First-principles data

With r2SCAN shifted to the HSE06 gap, we obtain for PdGeF6 (R-3) a RI at 589 nm (polarization ⊥ c) of 1.57 and an index of refraction for c-polarized light (589 nm) of 1.59.
With r2SCAN+rVV10, we obtain for K3La2ScSe6 (C2/m, monoclinic) an E above hull of 24 meV/atom, a crystal binding energy relative to isolated atoms of 4.64 eV atom⁻¹ and a ρ of 4.24 g cm⁻³.
Calculations on PtSe (P42/mmc, tetragonal) with r2SCAN + SOC (remark: The undoped crystal's own electrons and holes change the coefficient by 10 μV/K or more up to 10¹⁸ per cm³ at 300 K, up to 10¹⁹ at 600 K and up to 10²⁰ at 900 K, and the second set's often at heavier doping and lower temperature too. Those values hang on the gap, and on giving electrons and holes the same relaxation time. r2SCAN usually makes a gap too narrow. HSE06 gives these bands a gap of 1.07 eV) yield an intrinsic S at T = 300 K (DOS scattering model) of -421 μV K⁻¹, an intrinsic S at T = 600 K (DOS scattering model) of -259 μV K⁻¹ and an intrinsic S at T = 900 K (DOS scattering model) of -200 μV K⁻¹.
Calculations on an aragonite-type LaBO3 (100)/hexagonal WSe2 (0001) junction, fit 2 with r2SCAN+rVV10 yield a work of separation of 0.362 J m-2, a d_min (film–substrate) of 2.86 Å and an interface dipole (ID) of 0.0417 eV.